First-principles data

- trigonal intermetallic Ir<sub>2</sub>Rh [P-3m1]: PBEsol+DMFT Sommerfeld coefficient γ 7.191 mJ/(mol K²)